First-principles data

Li4Al3H12(BH4) (I-4, no. 82) by r2SCAN -> cell volume V (48 atoms) 617.3 Å³
L10 NiFe by EAM (force field) -> unit-cell volume (2 atoms) 20.63 Å³
Mn4O5(OH)3 (P1, no. 1) by r2SCAN+U -> unit cell volume 129.3 Å³, number of formula units Z 1
C6H8N2O2S2 (P2_1/c, no. 14) by r2SCAN+rVV10 -> volume of the unit cell 791.2 Å³, number of formula units Z 4, volume per atom 9.890 Å³